{"compound": "AsCeCuH", "space_group": "P3̄m1", "method": "DFT-r2SCAN", "Ce 5d partial density of states at the Fermi level per eV per Ce atom": 0.014, "Ce 4f partial density of states at the Fermi level per eV per Ce atom": 0.47, "Cu 3d partial density of states at the Fermi level per eV per Cu atom": 0.007, "As 4s partial density of states at the Fermi level per eV per As atom": 0.00, "As 4p partial density of states at the Fermi level per eV per As atom": 0.005, "H 1s partial density of states at the Fermi level per eV per H atom": 0.001}
{"compound": "AgIn₈Mg₂", "space_group": "P4/mmm", "method": "DFT-r2SCAN", "Ag 4d partial density of states at the Fermi level per eV per Ag atom": 0.064, "In 5s partial density of states at the Fermi level per eV per In atom": 0.13, "In 5p partial density of states at the Fermi level per eV per In atom": 0.34}
{"compound": "Hf₃Rh₄Y", "space_group": "R3̄m", "method": "DFT-r2SCAN", "Y 4d partial density of states at the Fermi level per eV per Y atom": 0.35, "Hf 5d partial density of states at the Fermi level per eV per Hf atom": 0.42, "Rh 4d partial density of states at the Fermi level per eV per Rh atom": 0.26}
{"compound": "Au₄NbZn₃", "space_group": "P4/mmm", "method": "DFT-r2SCAN", "Nb 4d partial density of states at the Fermi level per eV per Nb atom": 1.20, "Au 5d partial density of states at the Fermi level per eV per Au atom": 0.088, "Zn 3d partial density of states at the Fermi level per eV per Zn atom": 0.005}
{"compound": "HfVW", "space_group": "Imma", "method": "DFT-r2SCAN", "Hf 5d partial density of states at the Fermi level per eV per Hf atom": 1.18, "V 3d partial density of states at the Fermi level per eV per V atom": 1.70, "W 5d partial density of states at the Fermi level per eV per W atom": 0.45}
{"compound": "Cu₂NiPd", "space_group": "Pmmn", "method": "DFT-r2SCAN", "Ni 3d partial density of states at the Fermi level per eV per Ni atom": 1.06, "Pd 4d partial density of states at the Fermi level per eV per Pd atom": 0.31, "Cu 3d partial density of states at the Fermi level per eV per Cu atom": 0.17}
{"compound": "Au₂Ba₃Zn", "space_group": "P4/mmm", "method": "DFT-r2SCAN", "Ba 5d partial density of states at the Fermi level per eV per Ba atom": 1.10, "Au 5d partial density of states at the Fermi level per eV per Au atom": 0.062, "Zn 3d partial density of states at the Fermi level per eV per Zn atom": 0.007}
{"compound": "La2GaAl2", "space_group": "C2/m", "method": "DFT-r2SCAN", "La 5d partial density of states at the Fermi level per eV per La atom": 0.97, "La 4f partial density of states at the Fermi level per eV per La atom": 0.066, "Ga 4s partial density of states at the Fermi level per eV per Ga atom": 0.014, "Ga 4p partial density of states at the Fermi level per eV per Ga atom": 0.19, "Al 3p partial density of states at the Fermi level per eV per Al atom": 0.35}
{"compound": "Pt₇Y", "space_group": "Fm3̄m", "method": "DFT-r2SCAN", "Y 4d partial density of states at the Fermi level per eV per Y atom": 0.11, "Pt 5d partial density of states at the Fermi level per eV per Pt atom": 1.15}
{"compound": "AgPdZr₄", "space_group": "Cmmm", "method": "DFT-r2SCAN", "Zr 4d partial density of states at the Fermi level per eV per Zr atom": 0.42, "Pd 4d partial density of states at the Fermi level per eV per Pd atom": 0.19, "Ag 4d partial density of states at the Fermi level per eV per Ag atom": 0.024}
{"compound": "Pt₁₅Sn₄Zn", "space_group": "P4/mmm", "method": "DFT-r2SCAN", "Pt 5d partial density of states at the Fermi level per eV per Pt atom": 0.55, "Zn 3d partial density of states at the Fermi level per eV per Zn atom": 0.003, "Sn 5s partial density of states at the Fermi level per eV per Sn atom": 0.007, "Sn 5p partial density of states at the Fermi level per eV per Sn atom": 0.025}
{"compound": "In₂Sn₅", "space_group": "R3̄m", "method": "DFT-r2SCAN", "In 5s partial density of states at the Fermi level per eV per In atom": 0.11, "In 5p partial density of states at the Fermi level per eV per In atom": 0.35, "Sn 5s partial density of states at the Fermi level per eV per Sn atom": 0.077, "Sn 5p partial density of states at the Fermi level per eV per Sn atom": 0.44}
{"compound": "FrTe₂Yb", "space_group": "R3̄m", "method": "r2SCAN+rVV10", "Yb 5d partial density of states at the Fermi level per eV per Yb atom": 0.067, "Yb 4f partial density of states at the Fermi level per eV per Yb atom": 2.59, "Te 5s partial density of states at the Fermi level per eV per Te atom": 0.004, "Te 5p partial density of states at the Fermi level per eV per Te atom": 0.61}
{"compound": "As₂Ba₃Bi₂Pd₄", "space_group": "P3̄m1", "method": "r2SCAN+rVV10", "Ba 5d partial density of states at the Fermi level per eV per Ba atom": 0.27, "Pd 4d partial density of states at the Fermi level per eV per Pd atom": 0.32, "Bi 6s partial density of states at the Fermi level per eV per Bi atom": 0.031, "Bi 6p partial density of states at the Fermi level per eV per Bi atom": 0.80, "As 4s partial density of states at the Fermi level per eV per As atom": 0.018, "As 4p partial density of states at the Fermi level per eV per As atom": 0.46}
{"compound": "SrMg6Ag4", "space_group": "P-6m2", "method": "DFT-r2SCAN", "Sr 4d partial density of states at the Fermi level per eV per Sr atom": 1.12, "Ag 4d partial density of states at the Fermi level per eV per Ag atom": 0.031}
{"compound": "CIrV₂", "space_group": "R3̄m", "method": "DFT-r2SCAN", "V 3d partial density of states at the Fermi level per eV per V atom": 1.01, "Ir 5d partial density of states at the Fermi level per eV per Ir atom": 0.69, "C 2p partial density of states at the Fermi level per eV per C atom": 0.061}
{"compound": "Au₅Ba₂Ga₄", "space_group": "Fmmm", "method": "DFT-r2SCAN", "Ba 5d partial density of states at the Fermi level per eV per Ba atom": 0.63, "Au 5d partial density of states at the Fermi level per eV per Au atom": 0.084, "Ga 4s partial density of states at the Fermi level per eV per Ga atom": 0.072, "Ga 4p partial density of states at the Fermi level per eV per Ga atom": 0.50}
{"compound": "GdIn", "space_group": "Pmmm", "method": "DFT-r2SCAN", "Gd 5d partial density of states at the Fermi level per eV per Gd atom": 0.72, "Gd 4f partial density of states at the Fermi level per eV per Gd atom": 0.043, "In 5s partial density of states at the Fermi level per eV per In atom": 0.043, "In 5p partial density of states at the Fermi level per eV per In atom": 0.27}
{"compound": "AuCu₃Mg₄", "space_group": "P4/mmm", "method": "DFT-r2SCAN", "Cu 3d partial density of states at the Fermi level per eV per Cu atom": 0.054, "Au 5d partial density of states at the Fermi level per eV per Au atom": 0.042}
{"compound": "CoIn₃Mg₂", "space_group": "P6₃/mmc", "method": "DFT-r2SCAN", "Co 3d partial density of states at the Fermi level per eV per Co atom": 0.98, "In 5s partial density of states at the Fermi level per eV per In atom": 0.050, "In 5p partial density of states at the Fermi level per eV per In atom": 0.29}
{"compound": "AuGa₂Li₂Mg₂Pd", "space_group": "P4̄m2", "method": "DFT-r2SCAN", "Pd 4d partial density of states at the Fermi level per eV per Pd atom": 0.18, "Au 5d partial density of states at the Fermi level per eV per Au atom": 0.077, "Ga 4s partial density of states at the Fermi level per eV per Ga atom": 0.056, "Ga 4p partial density of states at the Fermi level per eV per Ga atom": 0.64}
{"compound": "CoZn₄Zr", "space_group": "Pmma", "method": "DFT-r2SCAN", "Zr 4d partial density of states at the Fermi level per eV per Zr atom": 0.65, "Co 3d partial density of states at the Fermi level per eV per Co atom": 0.76, "Zn 3d partial density of states at the Fermi level per eV per Zn atom": 0.009}
{"compound": "Au₂Cs₄HRb", "space_group": "C2/m", "method": "DFT-r2SCAN", "Au 5d partial density of states at the Fermi level per eV per Au atom": 0.007, "H 1s partial density of states at the Fermi level per eV per H atom": 0.072}
{"compound": "AuBi₂", "space_group": "P3̄m1", "method": "r2SCAN+rVV10", "Au 5d partial density of states at the Fermi level per eV per Au atom": 0.092, "Bi 6s partial density of states at the Fermi level per eV per Bi atom": 0.028, "Bi 6p partial density of states at the Fermi level per eV per Bi atom": 0.57}
{"compound": "Nb6InSb", "space_group": "Pm-3", "method": "DFT-r2SCAN", "Nb 4d partial density of states at the Fermi level per eV per Nb atom": 1.37, "In 5s partial density of states at the Fermi level per eV per In atom": 0.032, "In 5p partial density of states at the Fermi level per eV per In atom": 0.49, "Sb 5s partial density of states at the Fermi level per eV per Sb atom": 0.031, "Sb 5p partial density of states at the Fermi level per eV per Sb atom": 0.19}
{"compound": "La₄RhRu", "space_group": "C2/c", "method": "DFT-r2SCAN", "La 5d partial density of states at the Fermi level per eV per La atom": 0.88, "La 4f partial density of states at the Fermi level per eV per La atom": 0.082, "Ru 4d partial density of states at the Fermi level per eV per Ru atom": 0.24, "Rh 4d partial density of states at the Fermi level per eV per Rh atom": 0.14}
{"compound": "BCRhY", "space_group": "P4/nmm", "method": "DFT-r2SCAN", "Y 4d partial density of states at the Fermi level per eV per Y atom": 0.17, "Rh 4d partial density of states at the Fermi level per eV per Rh atom": 0.68, "B 2p partial density of states at the Fermi level per eV per B atom": 0.11, "C 2p partial density of states at the Fermi level per eV per C atom": 0.36}
{"compound": "GePd₅Sc₆", "space_group": "P2/m", "method": "DFT-r2SCAN", "Sc 3d partial density of states at the Fermi level per eV per Sc atom": 0.63, "Pd 4d partial density of states at the Fermi level per eV per Pd atom": 0.20, "Ge 4s partial density of states at the Fermi level per eV per Ge atom": 0.025, "Ge 4p partial density of states at the Fermi level per eV per Ge atom": 0.41}
{"compound": "InMg₂N", "space_group": "R3̄m", "method": "DFT-r2SCAN", "In 5s partial density of states at the Fermi level per eV per In atom": 0.082, "In 5p partial density of states at the Fermi level per eV per In atom": 0.59, "N 2p partial density of states at the Fermi level per eV per N atom": 0.095}
{"compound": "trigonal Cr₅S₆", "method": "DFT-r2SCAN", "Cr 3d partial density of states at the Fermi level per eV per Cr atom": 0.76, "S 3p partial density of states at the Fermi level per eV per S atom": 0.19}
{"compound": "CoNi4Rh4", "space_group": "I4/mmm", "method": "DFT-r2SCAN", "Co 3d partial density of states at the Fermi level per eV per Co atom": 0.56, "Ni 3d partial density of states at the Fermi level per eV per Ni atom": 1.08, "Rh 4d partial density of states at the Fermi level per eV per Rh atom": 0.97}
{"compound": "Cu₃PdPt", "space_group": "C2/m", "method": "DFT-r2SCAN", "Pd 4d partial density of states at the Fermi level per eV per Pd atom": 0.41, "Pt 5d partial density of states at the Fermi level per eV per Pt atom": 0.62, "Cu 3d partial density of states at the Fermi level per eV per Cu atom": 0.14}